Ag3 P1 Se4 (Pmn2$_{1}$), P 2p core level, reference: CoP, in space group 62 | DFT-r2SCAN | binding energy below the valence band edge 130.95 eV | XPS binding energy shift 1.45 eV | initial-state contribution to the binding energy shift 0.94 eV | screening contribution to the core-level shift 0.50 eV
Ge2 S1 Se1 (P2$_{1}$/m), Ge 3d core level, reference: germanium, in space group 227 | DFT-r2SCAN | binding energy below the valence band edge 29.88 eV | XPS binding energy shift 0.52 eV | initial-state contribution to the binding energy shift 0.09 eV | screening contribution to the core-level shift 0.44 eV
hexagonal WSi$_{2}$ (P6$_{2}$22), W 4f core level, reference: tungsten, in space group 229 | DFT-r2SCAN | binding energy below the valence band edge 31.62 eV | XPS binding energy shift 0.22 eV | initial-state contribution to the binding energy shift 0.14 eV | screening contribution to the core-level shift 0.08 eV
monoclinic ZnP$_{2}$, Zn 2p core level, reference: zinc, in space group 194 | DFT-r2SCAN | binding energy below the valence band edge 1021.74 eV | XPS binding energy shift -0.06 eV | initial-state contribution to the binding energy shift -0.60 eV | screening contribution to the core-level shift 0.54 eV
rocksaline MgMoN$_{2}$, Mg 2p3/2 core level | DFT-HSE06 | binding energy below the valence band edge 49.68 eV
O12 W1 Y6 (R-3), Y 3d5/2 core level | DFT-HSE06 | binding energy below the valence band edge 152.94 eV
B9 Mg1 N1 (R-3m), B 1s core level | DFT-HSE06 | binding energy below the valence band edge 186.81 eV
wurtzite InN (P6$_{3}$mc), In 3d core level, reference: indium, in space group 139 | DFT-r2SCAN | binding energy below the valence band edge 442.74 eV | XPS binding energy shift -1.16 eV | initial-state contribution to the binding energy shift -1.98 eV | screening contribution to the core-level shift 0.82 eV
Al1 In1 N2 (Pmc2$_{1}$), Al 2p core level, reference: aluminium, in space group 225 | DFT-r2SCAN | binding energy below the valence band edge 71.63 eV | XPS binding energy shift -1.07 eV | initial-state contribution to the binding energy shift -2.70 eV | screening contribution to the core-level shift 1.63 eV
gamma-MgH2 (Pbcn), Mg 2p3/2 core level | DFT-HSE06 | binding energy below the valence band edge 48.20 eV